Ba3VO5 [I4/mcm] was studied in r2SCAN+U, where its unit cell volume (36 atoms) equals 628.2 Å³.

Within DFT-PBE, tungsten palladium germanide (WPdGe) [P6̄2m, No. 189] is found to have a unit cell volume (9 atoms) of 138.8 Å³.